Computed values

Task: estimate the r2SCAN meta-GGA result for rhombohedral BiCsInNa [R3m].
Answer: unit cell volume (hexagonal axes) 504.6 Å³ and number of formula units Z 3

Task: estimate the CHGNet 0.3.0 (machine-learned potential) result for trigonal Cd2Te3Zn [P3m1].
Answer: unit cell volume 203.6 Å³, number of formula units Z 1 and volume per atom 33.93 Å³

Task: estimate the DFT (PBEsol) result for fcc scandium dihydride.
Answer: unit cell volume (12 atoms) 105.5 Å³ and volume per atom 8.794 Å³

Task: estimate the r2SCAN meta-GGA result for BaPr2Lu2O7 [P21].
Answer: unit cell volume 380.6 Å³ and number of formula units Z 2